Calculated properties

compound	symmetry	case	method	result
pseudobrookite-type magnesium dititanate	-	(100) surface, terminated by MgTi<sub>2</sub>O<sub>5</sub> over MgTi<sub>2</sub>O<sub>5</sub>	r2SCAN	surface energy 1.03 J/m2
K<sub>2</sub>PrZrP<sub>3</sub>O<sub>12</sub>	P2<sub>1</sub>3	-	r2SCAN	electron density of states mass 13 m_e; effective density of conduction states at 300 K 1.2e+21 per cm³; distance to the next conduction band 0.00 eV; hole mass 27 m_e; hole density of states mass 20 m_e; effective density of valence states at 300 K 2.2e+21 per cm³
BiIn<sub>2</sub>IrLa	P4/mmm	-	r²SCAN+rVV10	band centre from the Fermi level (filled shells, Bi 6p) -1.33 eV
Zn<sub>2</sub>SrF<sub>6</sub>	P-31m	-	DD-RSH-CAM	calculated smallest direct gap 11.93 eV